First-principles data

CuCm2(SO4)2(TeO3)2 in P-1 by r2SCAN+U => electron occupation of the 2p subshell per oxygen atom 4.9, centroid of the occupied O 2p PDOS (E_VBM = 0) -3.00 eV
Ti(PO4)F in C2/c, electrons by HSE06 with spin–orbit coupling => thermopower at 900 K for a doping level of 1e+18 cm⁻³ -816 μV K⁻¹, thermopower at 900 K for a doping level of 1e+19 cm⁻³ -617 μV K⁻¹, thermopower at 900 K for a doping level of 1e+20 cm⁻³ -419 μV K⁻¹, thermopower at 900 K for a doping level of 1e+21 cm⁻³ -225 μV K⁻¹
monticellite (calcium magnesium orthosilicate) by r2SCAN => ν of the strongest IR band 874 cm-1, IIR of the strongest band 710 km/mol, sum of IR intensities 4226 km/mol, highest LO frequency of the IR-active modes 1048 cm-1
WSi2N4 on BiTeCl by r2SCAN+rVV10 (remark: unreliable, as it has next to no gap) => adhesion energy 13.71 meV Å⁻², interlayer separation 3.232 angstrom
cubic rubidium auride (110) on top of rhombohedral alumina(0001) by r2SCAN+rVV10 => work of separation 1.23 J/m^2, shortest film–substrate distance 2.49 angstrom, interface dipole potential -1.05 eV
SnSe1.481Te0.519 in P-3m1, random alloy by r2SCAN+rVV10 => V/N 28 Å³/atom
C8H9CuN5O3S in P-1 by r2SCAN+rVV10 => V/N 10 Å³/atom
FeAsSe in P21 by r2SCAN => electron mass 13° off the a-axis 3.4 m0, effective mass of electrons at an angle of 13° to the normal of the ab plane 4.0 m0, effective mass of electrons along the crystallographic b axis 4.5 m0